DFT results

r2SCAN+U gives Li2TiVO4 [P2/m] an energy above hull (E_hull) of 18 meV/atom and a density ρ of 4.04 g/cm^3.
DFT (r2SCAN) gives K3NaPu2O6 [C2/m] an energy above hull (E_hull) of 0.0 meV/atom, an E_coh of 4.84 eV per atom, a density ρ of 6.12 g/cm^3 and a spin-orbit-corrected formation energy per atom of -2.600 eV per atom.
DFT (r2SCAN) predicts that RbBaAlF6 [P-31c] has an energy above hull (E_hull) of 80 meV/atom, an E_coh of 5.07 eV per atom and a density ρ of 4.27 g/cm^3.
DFT (r2SCAN) predicts that Ag2TiV2S6 [C2/m] has an energy above hull (E_hull) of 20 meV/atom, an E_coh of 4.39 eV per atom and a density ρ of 4.07 g/cm^3.
DFT (r2SCAN) predicts that Zr2FePtSb2 [I-42d] has an energy above hull (E_hull) of 0.0 meV/atom, an E_coh of 5.30 eV per atom, a density ρ of 9.28 g/cm^3 and a spin-orbit-corrected formation energy per atom of -0.819 eV per atom.
r2SCAN+U gives MnV2SbO8 [Cmmm] an energy above hull (E_hull) of 22 meV/atom, a density ρ of 5.45 g/cm^3 and a spin-orbit-corrected formation energy per atom of -2.151 eV per atom.
r2SCAN+rVV10 predicts that La2GeBr2 [R-3m] has an energy above hull (E_hull) of 0.0 meV/atom, an E_coh of 4.83 eV per atom and a density ρ of 5.07 g/cm^3.
r2SCAN+rVV10 gives Rb2KSnBr5 [Cmc2_1] an energy above hull (E_hull) of 54 meV/atom, an E_coh of 3.07 eV per atom, a density ρ of 3.84 g/cm^3 and a spin-orbit-corrected formation energy per atom of -1.569 eV per atom.
r2SCAN+rVV10 predicts that CaSnS3 [P2_1/c] has an energy above hull (E_hull) of 106 meV/atom, an E_coh of 4.18 eV per atom, a density ρ of 3.29 g/cm^3 and a spin-orbit-corrected formation energy per atom of -1.198 eV per atom.
r2SCAN+rVV10 gives Cs2Zn3Se4 [Ibam] an energy above hull (E_hull) of 0.0 meV/atom, an E_coh of 3.04 eV per atom and a density ρ of 5.12 g/cm^3.
r2SCAN+rVV10 gives Cs2Mg2BiP [P4mm] an energy above hull (E_hull) of 43 meV/atom, an E_coh of 2.57 eV per atom, a density ρ of 4.70 g/cm^3 and a spin-orbit-corrected formation energy per atom of -0.676 eV per atom.
r2SCAN+rVV10 predicts that C17H11CoN3O4 [Pc] has an energy above hull (E_hull) of 212 meV/atom, an E_coh of 5.42 eV per atom and a density ρ of 1.77 g/cm^3.
DFT (r2SCAN) predicts that NaLiNpS3 [P2_1/m] has an energy above hull (E_hull) of 33 meV/atom, an E_coh of 4.34 eV per atom, a density ρ of 4.59 g/cm^3 and a spin-orbit-corrected formation energy per atom of -1.678 eV per atom.
r2SCAN+rVV10 gives Tl2CePuSe4 [P2/m] an energy above hull (E_hull) of 0.0 meV/atom, an E_coh of 4.43 eV per atom and a density ρ of 7.56 g/cm^3.
r2SCAN+U gives Ba4CaCu2V4F28 [C2] an energy above hull (E_hull) of 23 meV/atom and a density ρ of 4.39 g/cm^3.
DFT (r2SCAN) gives Pb2OBrF [Cmme] an energy above hull (E_hull) of 0.0 meV/atom, an E_coh of 3.82 eV per atom, a density ρ of 7.96 g/cm^3 and a spin-orbit-corrected formation energy per atom of -1.565 eV per atom.